First-principles data

Task: estimate the r2SCAN+rVV10 result for Na3HgBi in P21/m, No. 11.
Answer: conventional cell volume 268.8 Å³, number of formula units Z 2 and volume per atom 26.88 Å³